Computed values

compound & space group & system & functional & remark & result & lab value \\
\hline
rhombohedral Sc2ZrC2 & No. 166 & - & r2SCAN meta-GGA & - & Im ε_inter at ħω = 0.5 eV 24; Im ε_inter at ħω = 0.75 eV 15; Im ε_inter at ħω = 1 eV 14; Im ε_inter at ħω = 1.25 eV 12; Im ε_inter at ħω = 1.5 eV 9.7; Im ε_inter at ħω = 2 eV 7.3 & - \\
rhombohedral PbSb2Te4 & No. 166 & (10-14) surface, half a plane of Pb termination above Te, from the bulk band edges & HSE06 hybrid DFT & - & E_vac − E_VBM 4.58 eV & - \\
WMo2 & Fmmm & (010) surface, ending in WMo2 over WMo2 & r2SCAN meta-GGA & - & work function Φ 4.66 eV & - \\
Cd2Hf3O8 & C2/m & - & r2SCAN meta-GGA & - & effective mass of electrons 0.42 m_e & - \\
Cu3Mo2O8(OH)2 & P21/c & - & r2SCAN+U & - & net spin moment 0.06 μB/atom & - \\
α2-Ti3Al(10-10)/tetragonal MnAl(101) & - & - & r2SCAN+rVV10 & - & ideal work of separation 3.78 J m-2; shortest interfacial contact distance 2.52 Å; contact potential difference -0.66 eV & - \\
Fd-3m Ge(100) on Pm-3m KMgF3(100) & - & - & r2SCAN+rVV10 & - & ideal work of separation 0.48 J m-2; shortest interfacial contact distance 2.59 Å; interfacial dipole 0.76 eV & - \\
monoclinic BaMo2TeO9 & No. 4 & - & r2SCAN meta-GGA & - & mean Bader charge on barium atoms 1.72 e; mean Bader charge on molybdenum atoms 2.80 e; mean Bader charge on tellurium atoms 2.45 e; mean Bader charge on oxygen atoms -1.08 e & - \\
orthorhombic KSr2GaO4 & No. 63 & - & r2SCAN meta-GGA & - & ΔE(VB1–VB2) 0.00 eV & - \\
orthorhombic Sc8Ru2Zn & No. 44 & - & r2SCAN meta-GGA & - & volume-normalized absorption cross section of a small nanosphere in water (400–700 nm) 13 μm²/μm³; volume-normalized absorption cross section of a small nanosphere in water (700–1350 nm) 4.5 μm²/μm³ & - \\
monoclinic Y4RuZn & No. 15 & Ru-99 Moessbauer spectrometry & r2SCAN meta-GGA & - & Ru Mössbauer isomer shift with respect to ruthenium metal 0.19 mm/s; Ru quadrupole interaction eQV_zz 1.02 mm/s; ruthenium electric field gradient (V_zz) 13.2 ×10²¹ V/m²; EFG asymmetry parameter η at the Ru site 0.36 & - \\
orthorhombic SrZrO3(001)/orthorhombic Sr2Nb2O7(010) & - & - & r2SCAN+rVV10 & - & ideal work of separation 1.09 J m-2; shortest interfacial contact distance 2.42 Å; interfacial dipole -0.0451 eV & - \\
HgGaTeCl & P3m1 & - & r2SCAN+rVV10 & - & closest Ga–Cl contact distance 2.15 Å; closest Ga–Te contact distance 2.63 Å; closest Hg–Cl contact distance 3.54 Å & - \\
orthorhombic Sc2GeSb & No. 63 & - & r2SCAN meta-GGA & - & R(450 nm) 45 %; R(550 nm) 46 %; R(633 nm) 45 %; R(650 nm) 45 % & - \\
tetragonal Nb2Ir2InSb & No. 122 & - & r2SCAN + SOC & The undoped crystal's own electrons and holes change the coefficient by 10 μV/K or more up to 10¹⁸ per cm³ at 600 K and up to 10¹⁹ at 900 K, and the second set's often at heavier doping and lower temperature too. Those values, of which some even have their sign reversed, hang on the gap, and on giving electrons and holes the same relaxation time. HSE06 gives these bands a gap of 1.00 eV & thermopower S (undoped, T = 300 K) -126 uV/K; thermopower S (undoped, T = 600 K) -86 uV/K; thermopower S (undoped, T = 900 K) -106 uV/K & - \\
orthorhombic Ba2NiSn3 & No. 69 & - & r2SCAN meta-GGA & - & calculated VBM–CBM gap 0.00 eV & - \\
orthorhombic MgCoIn & No. 47 & - & r2SCAN meta-GGA & - & net spin moment 0.00 μB/atom & - \\
trigonal NiTa2O6 & No. 150 & - & HSE06 hybrid DFT & - & calculated minimum direct band gap 4.52 eV; bandgap calculated with spin–orbit coupling (SOC) 4.27 eV & - \\
Na5Pr4Si4O16F & I-4 & P on Si's site & r2SCAN with HSE06 band edges & 4f levels left out & (+/-) thermodynamic transition level above the valence band edge 5.24 eV; (+/-) thermodynamic transition level below the conduction band edge 1.00 eV & - \\
orthorhombic Ba2MgP2 & No. 36 & evaluated at temperature T = 600 K & r2SCAN+rVV10 & - & median group speed of heat-carrying modes in the direction of poorest heat conduction 1.8 km/s; median relaxation time of heat-carrying phonons along the lowest-κ direction 9.8 ps & - \\
monoclinic Sr2Cu2ZrS5 & No. 12 & p-type conduction & r2SCAN + SOC & The undoped crystal's own electrons and holes change the coefficient by 10 μV/K or more up to 10¹⁸ per cm³ at 300 K, up to 10¹⁹ at 600 K and up to 10²⁰ at 900 K, and the second set's often at heavier doping and lower temperature too. Those values, of which some even have their sign reversed, hang on the gap, and on giving electrons and holes the same relaxation time. r2SCAN usually makes a gap too narrow. HSE06 gives these bands a gap of 0.91 eV & peak relaxation-time-normalized power factor at room temperature 9.4 ×10¹⁰ W/(m K² s); peak relaxation-time-normalized power factor at 600 K 24 ×10¹⁰ W/(m K² s); peak relaxation-time-normalized power factor at 900 K 37 ×10¹⁰ W/(m K² s) & - \\
cubic Pt9As6Te2 & No. 225 & (111) surface & r2SCAN+rVV10 & - & work function Φ 4.54 eV & - \\
tetragonal CsRb2Ca2F7 & No. 139 & - & r2SCAN shifted to the HSE06 gap & - & direct absorption onset at α = 1 μm⁻¹ 8.35 eV; calculated absorption onset relative to the band gap 0.09 eV; direct absorption onset at α = 10 μm⁻¹ 10.00 eV; absorption coefficient at 589 nm from direct transitions 0.00 per μm; limiting efficiency of a 0.5-micrometre-thick solar cell based on the direct absorption spectrum 0.0 % & - \\
CsNbO(P2O7) & P21/c & - & r2SCAN meta-GGA & - & calculated minimum direct band gap 3.98 eV & - \\
briartite (Cu2FeGeS4) & - & neutral Cu monovacancy (V_Cu), copper chemical potential at its upper limit & r2SCAN meta-GGA & - & formation energy without structural relaxation 0.85 eV & - \\
K3Sb2Cl9 & P-3m1 & - & r2SCAN+rVV10 shifted to the HSE06 gap & - & direct absorption onset at α = 1 μm⁻¹ 2.92 eV; calculated absorption onset relative to the band gap 0.16 eV; direct absorption onset at α = 10 μm⁻¹ 3.13 eV; absorption coefficient at 589 nm from direct transitions 0.00 per μm; limiting efficiency of a 0.5-micrometre-thick solar cell based on the direct absorption spectrum 5.1 % & - \\
NaSbO3–LaAlxSc1−xO3 (x = 0.5) heterointerface, strained to NaSbO3 (001) & - & - & a dielectric-dependent hybrid + SOC & - & valence band offset (NaSbO3 relative to LaAl0.5Sc0.5O3) -0.871 eV; calculated band gap of NaSbO3 3.815 eV; calculated band gap of LaAl0.5Sc0.5O3 5.647 eV & - \\
rhombohedral NaBO2 & No. 167 & - & r2SCAN meta-GGA & - & crystallographic density D_x 2.54 g/cc; energy relative to competing phases -27 meV per atom; cohesive energy (E_coh) 5.67 eV per atom & density = 2.46 g/cm³ (hexagonal, 293 K) \\
monoclinic NaGd2OsO6 & No. 14 & - & r2SCAN meta-GGA & - & magnitude of the Gd quadrupole coupling constant 570 MHz; Gd NQR frequency ν_NQR (highest line) 310 MHz & - \\
C6H14N4O8S2 & Cc & - & r2SCAN+rVV10 & - & m_h* along c 6.3 m_e & - \\
rhombohedral Al2O3(01-12)/tetragonal TeO2(100) heterojunction & - & - & r2SCAN+rVV10 with HSE06 band edges & - & valence band offset (Al2O3 relative to TeO2) -1.09 eV; conduction band offset (Al2O3 relative to TeO2) 2.98 eV & - \\
tetragonal ordered CdSn0.5Si0.5Bi2 & No. 121 & - & DFT (PBEsol) & - & lowest optical-branch frequency at the BZ center (negative for an imaginary mode) 10.71 cm^-1 & - \\